According to r2SCAN+rVV10, Pb(111) [Fm$\bar{3}$m] on SiC$_2$N$_4$(111) [Pn$\bar{3}$m] has a shortest distance across of 2.53 Å.